DFT results

crystal	space group	functional	result
manganese aluminum fluoride (MnAlF5)	No. 71	LDA	cell volume 163.3 Å³; number of atoms in the cell 14; volume per atom 11.67 Å³
Sc2OS2	No. 36	optPBE-vdW	cell volume 333.7 Å³; number of atoms in the cell 20
LiMnP	Imma	r²SCAN+rVV10	cell volume 382.8 Å³; number of formula units Z 8; volume per atom 15.95 Å³
half-Heusler DyNiSb	-	PBE	cell volume 256.7 Å³; number of formula units Z 4; volume per atom 21.39 Å³
Y-Cu-Au compound Y3Cu2Au	No. 123	r2SCAN	cell volume (6 atoms) 129.4 Å³
CsGeSeS2	No. 1	PBEsol	cell volume (Z = 2) 306.1 Å³
lanthanum zinc gallium germanide (LaZn2GaGe)	No. 44	r2SCAN	cell volume (10 atoms) 195.9 Å³
strontium pyroniobate (Sr2Nb2O7)	No. 63	SevenNet-l3i5 (machine-learned potential)	cell volume 642.1 Å³; number of atoms in the cell 44
Ag	Im-3m	r2SCAN	cell volume (2 atoms) 34.98 Å³; volume per atom 17.49 Å³
vacancy-ordered double perovskite rubidium hexachlorostannate	-	PBEsol	cell volume 1027 Å³; number of atoms in the cell 36
Zn-Mg compound ZnMg3	No. 187	r2SCAN	cell volume 81.31 Å³; number of formula units Z 1
yttrium cobalt selenide (Y2Co2Se5)	No. 2	r²SCAN+rVV10	cell volume (Z = 4) 882.4 Å³
nickel hafnium bromide (NiHfBr6)	No. 163	r²SCAN+U	cell volume (16 atoms) 486.1 Å³; volume per atom 30.38 Å³
MgTi3O6	R-3	r²SCAN+U	cell volume (hexagonal axes) 325.8 Å³; number of formula units Z 3; volume per atom 10.86 Å³
cesium copper bismuth fluoride (Cs2CuBiF6)	No. 123	PBEsol	cell volume (Z = 1) 198.7 Å³; volume per atom 19.87 Å³
Mg2HfSnO6	R3	PBEsol	cell volume (hexagonal axes) 336.9 Å³; number of formula units Z 3
MoSbOF9	No. 14	r²SCAN+rVV10	cell volume 678.2 Å³; number of formula units Z 4
cesium lithium neptunium selenide (Cs3LiNp3Se8)	No. 166	r²SCAN+rVV10	cell volume (hexagonal axes) 1516 Å³; number of formula units Z 3
Cs2Rh2Cu4P5	I4/mmm	PBEsol	cell volume (26 atoms) 505.7 Å³
Y-Ag-Al compound Y3Ag4Al4	No. 71	r2SCAN	cell volume 457.2 Å³; number of atoms in the cell 22; volume per atom 20.78 Å³
lanthanum rhodium germanide (La2RhGe)	No. 38	optB88-vdW	cell volume 203.3 Å³; number of formula units Z 2
yttrium germanide (YGe3)	No. 63	r2SCAN	cell volume 330.8 Å³; number of atoms in the cell 16; volume per atom 20.68 Å³
Ba-Ag-Sn compound BaAgSn	No. 194	rev-vdW-DF2	cell volume 198.2 Å³; number of formula units Z 2; volume per atom 33.03 Å³
calcite-type aluminum orthoborate	-	WC	cell volume (hexagonal axes) 239.7 Å³; number of atoms in the cell 30